Calculated properties

Crystal & Symmetry & System & Functional & Remark & Result \\
\hline
HfMnSb$_2$ & P$\bar{3}$m1, #164 & W as a dilute alloying solute & r2SCAN & it replaces Mn; with a chemical potential of -0.35 eV for the replaced atom & heat of solution from its element 1.68 eV \\
orthorhombic dicobalt silicide & - & V as a dilute alloying solute & r2SCAN & it replaces Co; with a chemical potential of 0.0 eV for the replaced atom & heat of solution from its element -0.27 eV \\
niobium phosphide & I4$_1$md, #109 & Rh as a dilute alloying solute & r2SCAN & it replaces Nb; with a chemical potential of -2.11 eV for the replaced atom & heat of solution from its element 0.19 eV \\
MnGaGe & P4/nmm & dilute As solute & r2SCAN & it replaces Ge; with a chemical potential of 0.0 eV for the replaced atom & heat of solution from its element -0.29 eV \\
platinum digermanide & Pnnm, #58 & Cu as a dilute alloying solute & r2SCAN & it replaces Pt; with a chemical potential of -1.02 eV for the replaced atom & heat of solution from its element 0.44 eV \\
B27 titanium monosilicide & - & Sc as a dilute alloying solute & r2SCAN & it replaces Ti; with a chemical potential of -1.54 eV for the replaced atom & heat of solution from its element -1.30 eV \\
β1-Cu$_3$Al & Fm$\bar{3}$m, #225 & Nb as a dilute alloying solute & r2SCAN & it replaces Cu; with a chemical potential of -0.06 eV for the replaced atom & heat of solution from its element 0.93 eV \\
Cu$_3$AsS$_4$ & P$\bar{4}$3m, #215 & Si as a dilute alloying solute & r2SCAN & it replaces As; with a chemical potential of -0.7 eV for the replaced atom & heat of solution from its element -2.75 eV \\
beta-brass (CuZn) & - & Te as a dilute alloying solute & r2SCAN & it replaces Zn; with a chemical potential of -0.18 eV for the replaced atom & heat of solution from its element 1.85 eV \\
WC-type niobium mononitride & - & Rh as a dilute alloying solute & r2SCAN & it replaces Nb; with a chemical potential of -1.63 eV for the replaced atom & heat of solution from its element 2.38 eV \\
Zr$_3$Zn$_3$N & Fd$\bar{3}$m, #227 & Fe as a dilute alloying solute & r2SCAN & it replaces Zn; with a chemical potential of -0.44 eV for the replaced atom & heat of solution from its element 0.30 eV \\
erbium metal & P6$_3$/mmc, #194 & Sc as a dilute alloying solute & r2SCAN & it replaces Er; 4f moments left out & heat of solution from its element 0.09 eV; heat of solution at saturation 0.09 eV; change of volume -6.4 Å³ per solute atom; solute moment 0.6 μB \\
Ti$_3$VN$_4$ & Pm$\bar{3}$m, #221 & Pt as a dilute alloying solute & r2SCAN & it replaces N; with a chemical potential of -2.14 eV for the replaced atom & heat of solution from its element 4.62 eV \\
MnPt & P4/mmm & dilute Ni solute & r2SCAN & it replaces Pt; with a chemical potential of -1.32 eV for the replaced atom & heat of solution from its element -0.28 eV \\
anti-rutile dititanium nitride & - & Al as a dilute alloying solute & r2SCAN & it replaces Ti; with a chemical potential of -0.37 eV for the replaced atom & heat of solution from its element 1.56 eV \\
ZrTiN$_2$ & P4/mmm, #123 & Au as a dilute alloying solute & r2SCAN & it replaces Ti; with a chemical potential of -2.86 eV for the replaced atom & heat of solution from its element 2.97 eV \\